orthorhombic CsCeSiSe4 in P212121 was studied in r²SCAN+rVV10, where its bulk modulus equals 22 GPa. Within HSE06 hybrid DFT, monoclinic EuCm3(PO4)4 in Cm is found to have a theoretical band gap of 2.89 eV. Within r2SCAN meta-GGA, Ti3CoC in Cmcm is found to have a largest spin moment within a sphere of 0.87 μB. cubic NaSr4B3N6 in Im-3m was studied in r2SCAN meta-GGA, where its mean phonon frequency (Na) equals 240 cm-1, its mean phonon frequency (Sr) equals 125 cm-1, its mean phonon frequency (B) equals 770 cm-1 and its mean phonon frequency (N) equals 485 cm-1. monoclinic AgScSi2O6 in C2/c was studied in r2SCAN meta-GGA, where its rms displacement along one axis at 298 K (Ag) equals 0.122 Å, its rms displacement along one axis at 298 K (Sc) equals 0.068 Å, its rms displacement along one axis at 298 K (Si) equals 0.067 Å and its rms displacement along one axis at 298 K (O) equals 0.088 Å. monoclinic TlRuCl6 in C2/c was studied in r²SCAN+rVV10, where its sizes of spin moments (with spin-orbit coupling, Ru) equals 1.58 μB. hexagonal HfTiN2 in P63/mmc was studied in r2SCAN meta-GGA, where its shear modulus equals 180 GPa and its Young's modulus equals 443 GPa. Within DFT (PBEsol), In3AlP2Sb2 in P3m1 (+1% biaxial strain in the (10-10) plane, other dimensions held) is found to have an energy relative to the unstrained cell of 2.161 meV/atom and a mean in-plane stress, positive in tension of 1.228 GPa.